Simulation summary

compound; space group; case; functional; remark; c-axis κ_lat at 300 K [W/mK]; measured
GeSi3; P-4m2; at 2 GPa; DFT (r2SCAN); doubtful: two programs disagree under PBEsol; 80.70; Si0.75Ge0.25 (alloy, amorphous): thermal conductivity 0.76 W/(m K) (film, differential 3-omega)